DFT results

Se₂Te in C2 by r2SCAN+rVV10 → volume of the conventional unit cell 172.9 Å³, number of formula units Z 2
GeLi₄N₆SnSr₃ in Cm by PBEsol → volume of the conventional unit cell (30 atoms) 406.0 Å³
GaIn₃Mg₄ in P4/mmm by r2SCAN → volume of the conventional unit cell 173.6 Å³, number of atoms in the cell 8
Cu₂NiPt in C2/m by PBEsol → volume of the conventional unit cell (Z = 2) 96.84 Å³, volume per atom 12.11 Å³
STe₄Zn₅ in R-3m by MS2 → volume of the conventional unit cell (hexagonal axes) 636.6 Å³, number of atoms in the cell 30, volume per atom 21.22 Å³
Bi₅CN₄ in I4/m by r2SCAN (remark: doubtful: it relaxed to a cell whose proportions differ from the given one's by over 8%) → volume of the conventional unit cell 361.0 Å³, number of atoms in the cell 20
C₄MoSc₂V in P-6m2 by r2SCAN → volume of the conventional unit cell 86.96 Å³, number of formula units Z 1, volume per atom 10.87 Å³
AgAuIn₂Zr₈ in C2/m by HSE06 → volume of the conventional unit cell (24 atoms) 523.2 Å³, volume per atom 21.80 Å³
BiCe₂GaIn₄ in I4/mmm by r2SCAN → volume of the conventional unit cell 417.1 Å³, number of formula units Z 2, volume per atom 26.07 Å³
Pd₃Te₄ in Fd-3m by r2SCAN → volume of the conventional unit cell 1421 Å³, number of formula units Z 8
cubic FeSbV by LDA → volume of the conventional unit cell (12 atoms) 181.8 Å³
cubic CdF₃Rb in Pm-3m by r2SCAN → volume of the conventional unit cell 86.05 Å³, number of formula units Z 1